Compound	Space group	Theory	Remark	Result
potassium hexafluoroprotactinate(V)	R3	r2SCAN meta-GGA	-	net magnetic moment 0.00 μB/formula unit
Ag2Cr2SbS6	C2/m	r2SCAN meta-GGA	-	net moment 0.00 μB/formula unit
Ba5SiO4Cl6	C2/c	r2SCAN+rVV10	-	total magnetic moment per formula unit 0.00 μB
TlCoOsO6	P312	r2SCAN+U	-	net moment per formula unit 1.04 μB
HoAsO4	I41/amd	PBEsol+SOC	other calculations of this phase find no net moment	total spin moment 3.88 μB per formula unit
CrFeNi2	I-4m2	r2SCAN meta-GGA	-	total spin moment per formula unit 0.38 μB
Nb6AlSn	Pm-3	r2SCAN meta-GGA	-	total magnetic moment per formula unit 1.31 μB
USn	Pm-3m	optB86b-vdW	another spin order may be lower	net moment 3.20 μB/formula unit